Calculated properties

DFT-PBEsol predicts that In₃P₂As in #31 has a cell volume of 315.7 Å³ and a number of atoms in the cell of 12.
DFT-PBE predicts that pyrochlore La2Hf2O7 in Fd-3m has a unit cell volume (Z = 8) of 1271 Å³ and a volume per atom of 14.44 Å³.
vdW-DF-cx gives Zr₂NbIn in #123 a conventional cell volume (Z = 1) of 82.83 Å³.
DFT-PBEsol predicts that Nb₅WMn₄ in #123 has a volume of the unit cell (Z = 1) of 144.5 Å³.